Computed values

r²SCAN run on tetragonal magnesium acetylide [#139] finished: volume of the conventional unit cell (Z = 2) = 73.06 Å³
r²SCAN run on rhombohedral Ni7Ca3B2 [#166] finished: volume of the conventional unit cell (hexagonal axes, 36 atoms) = 475.2 Å³, volume per atom = 13.20 Å³
r²SCAN-L run on AgAuNiSb [P3m1] finished: volume of the conventional unit cell = 75.19 Å³, number of atoms in the cell = 4
r²SCAN+U run on rhombohedral Co3NiGeO8 [#160] finished: volume of the conventional unit cell (hexagonal axes, Z = 3) = 383.4 Å³